CTa3Zn3 (space group No. 227) by r²SCAN → field gradient Vzz (Ta) -36.9 ×10²¹ V/m², field gradient's asymmetry (Ta) 0.07, quadrupole coupling size (Ta) 2831 MHz, highest NQR line (Ta) 606 MHz, field gradient Vzz (C) -0.23 ×10²¹ V/m², field gradient's asymmetry (C) 0.00
Ag2Au4La3 (space group No. 12) by r²SCAN → resistivity times mean free path along worst axis 20.5 ×10⁻¹⁶ Ω m²
AgBiSr2 (space group No. 225), p-type transport by r2SCAN with spin–orbit coupling (remark: The undoped crystal's own electrons and holes change the coefficient by 10 μV/K or more up to 10¹⁹ per cm³ at 300 K, up to 10²⁰ at 600 K and up to 10²⁰ at 900 K, and the second set's often at heavier doping and lower temperature too. Those values, of which some even have their sign reversed, hang on the gap, and on giving electrons and holes the same relaxation time. r2SCAN usually makes a gap too narrow. HSE06 gives these bands a gap of 0.04 eV) → Seebeck coefficient at 900 K (doping 1e+18 per cm³) -26 μV/K, Seebeck coefficient at 900 K (doping 1e+19 per cm³) -13 μV/K, Seebeck coefficient at 900 K (doping 1e+20 per cm³) 88 μV/K, Seebeck coefficient at 900 K (doping 1e+21 per cm³) 90 μV/K
Li3NbSe4 (space group No. 33) by r2SCAN+rVV10 → density 3.66 g/cm³, cohesive energy 3.93 eV/atom
ScPtSi3 (space group Cmmm) by r²SCAN → permittivity at 633 nm (ε1) 4.1, permittivity at 633 nm (ε2) 19
LaNi2Si2 (space group P4/nmm) by r²SCAN → absorption of a small sphere in water (400 to 700 nm) 19 μm²/μm³, absorption of a small sphere in water (700 to 1350 nm) 8.1 μm²/μm³
MnPS3 (space group No. 148), for T = 300 K by r2SCAN+rVV10 → median speed (heat carriers along the worst direction) 1.9 km/s, median lifetime (heat carriers along the worst direction) 67 ps
amorphous Ge–Sb–Te (15 at.% Ge, 17 at.% Sb and 68 at.% Te) by r2SCAN+rVV10 (remark: a learned potential made the glass) → density 5.685 g/cm³, Young's modulus 21.403 GPa, mean coordination 2.684, mean bond length 2.801 Å, formation energy 0.035 eV/atom
Si→Sb substitution at the NiSi(001)/Si(001) junction interface, at a coverage of 1.12 × 10¹⁴ atoms cm⁻² by r²SCAN (remark: a lone dopant may differ; an idealized interface; this method failed its lab check) → electron barrier 0.49 eV, hole barrier 0.29 eV
ordered Sr0.5Ca0.5O (space group No. 141), [110] axis strained by +3%, remaining dimensions unchanged by HSEsol → theoretical band gap 4.86 eV
Cd3HgZn2Te6 (space group Cm) by HSE → lowest optical phonon at the zone centre (negative if imaginary) 27.31 cm⁻¹
AlF6MnTl (space group No. 149), neutral Al_i, 27-atom host supercell by r2SCAN+rVV10 → net spin moment of the cell 14 μB, largest spin moment on one atom 4.395 μB
cobalt blue (Al2CoO4), for T = 300 K by r2SCAN+U → frequency below which heat is carried in 100 nm grains (50%) 142 cm-1, frequency below which heat is carried in 100 nm grains (90%) 363 cm-1
Nb3Te0.75Pt0.25 (space group No. 223), disordered solid solution by r²SCAN → energy of formation -0.27 eV per atom
Cd2SiO4 (space group Fddd), (001) surface, ending in 2 O over Cd2Si by r²SCAN → empty surface states below conduction bottom 0.18 eV, tensile surface stress averaged over directions 2.4 N/m
AgBaSrZn (space group No. 160) by r2SCAN+D3(BJ)-ATM (remark: doubtful) → mean Fermi velocity 3.872 10⁵ m/s
SnTe4Zn2 (space group No. 111) by r2SCAN+rVV10 → electrons per atom (filled shells, Zn 3d) 10, band centre from the Fermi level (filled shells, Zn 3d) -6.98 eV, electrons per atom (filled shells, Sn 5s) 1.4, band centre from the Fermi level (filled shells, Sn 5s) -8.14 eV, electrons per atom (filled shells, Sn 5p) 2.2, electrons per atom (filled shells, Te 5s) 1.9
C4OTi5 (space group No. 12) by r²SCAN → field gradient Vzz (O) 0.49 ×10²¹ V/m², field gradient's asymmetry (O) 0.66, quadrupole coupling size (O) 0.301 MHz, highest NQR line (O) 0.084 MHz
CuAlBr4 (space group P-42c), Ti on Al's site by HSE → transition level above valence band (+1/0) 0.64 eV, transition level below conduction band (+1/0) 3.35 eV, transition level above valence band (0/-1) 2.76 eV, transition level below conduction band (0/-1) 1.23 eV
Cl6Cu4FMn (space group No. 216) by r²SCAN → mean spins with what they induce (Mn) 3.99 μB
Ga2S3 (space group Cm), electrons by HSE06 with spin–orbit coupling → highest power factor over relaxation time (with a coefficient of at least 100 microvolt per K, 300 K) 5.7 ×10¹⁰ W/(m K² s)
Cu3NiO6 (space group No. 65) by r2SCAN+U → electrons per atom (filled shells, Cu 3d) 8.9, band centre from the Fermi level (filled shells, Cu 3d) -3.70 eV, electrons per atom (filled shells, Ni 3d) 8.1, band centre from the Fermi level (filled shells, Ni 3d) -3.70 eV, electrons per atom (filled shells, O 2p) 5.0, band centre from the Fermi level (filled shells, O 2p) -3.61 eV
LaPdSb (space group No. 194) by r2SCAN with spin–orbit coupling (remark: The undoped crystal's own electrons and holes change the coefficient by 10 μV/K or more up to 10²⁰ per cm³ at 300 K, up to 10²⁰ at 600 K and up to 10²⁰ at 900 K, and the second set's often at heavier doping and lower temperature too. Those values, of which some even have their sign reversed, hang on the overlap, and on giving electrons and holes the same relaxation time) → undoped conductivity over relaxation time (a, 300 K) 32 ×10¹⁸ per Ω m s, undoped conductivity over relaxation time (a, 600 K) 43 ×10¹⁸ per Ω m s, undoped conductivity over relaxation time (a, 900 K) 54 ×10¹⁸ per Ω m s, undoped conductivity over relaxation time (c, 300 K) 8.2 ×10¹⁸ per Ω m s, undoped conductivity over relaxation time (c, 600 K) 12 ×10¹⁸ per Ω m s, undoped conductivity over relaxation time (c, 900 K) 16 ×10¹⁸ per Ω m s
Rb2Li2SiO4 (space group P-1), Rb vacancy, site 2i at 0.03 0.15 0.27 by r2SCAN with HSE06 band edges (remark: further charges may be stable) → transition level above valence band (0/-1) 1.46 eV, transition level below conduction band (0/-1) 4.27 eV
2H-AgAlO2, p-type transport by PBEsol on HSE06 bands → drift mobility at 300 K 6.3 cm²/(V s), weighted mobility at 300 K 450 cm²/(V s), diffusion coefficient at 300 K 0.16 cm²/s, momentum relaxation time at 300 K 9.5 fs, acoustic branches share of resistance to nearest 5 percent 25, conductivity mass at 300 K 2.6 m_e
BaF6Sn (space group No. 148), La_Ba by HSE → transition level above valence band (+1/-1) 6.37 eV, transition level below conduction band (+1/-1) 1.48 eV
InLaTe2 (space group R3m) by MACE-MPA-0 (machine-learned potential) → volume 38.3 Å³ per atom
Al7Cu5Sc (space group No. 44) by r²SCAN → unscreened plasma energy of free electrons 4.56 eV, least unscreened plasma energy over polarisations 3.94 eV, lowest plasmon 16.49 eV, sunlight absorbed by an opaque piece 36 %, daylight through a 10 nm film 14 %, width of hyperbolic range 0.00 eV
Hf3Si (space group No. 221) by r²SCAN → states at the Fermi level per eV per atom of its element (Hf 5d) 0.61, states at the Fermi level per eV per atom of its element (Si 3p) 0.28
GaLiMo4O8 (space group No. 216) by r²SCAN → energy of formation -1.90 eV per atom
AsGa, nearest-neighbor Si_Ga–V_As pair by HSE (remark: Si_Ga–v_As can rearrange into a lower defect) → transition level above valence band (+2/0) 0.53 eV, transition level below conduction band (+2/0) 0.82 eV
ordered Mg0.5Hg0.5S (space group No. 156) by r2SCAN with spin–orbit coupling (remark: The undoped crystal's own electrons and holes change the coefficient by 10 μV/K or more up to 10¹⁸ per cm³ at 900 K, and the second set's often at heavier doping and lower temperature too. Those values hang on the gap, and on giving electrons and holes the same relaxation time. r2SCAN usually makes a gap too narrow. HSE06 gives these bands a gap of 1.72 eV) → undoped Seebeck coefficient (600 K) -707 μV/K, undoped Seebeck coefficient (900 K) -455 μV/K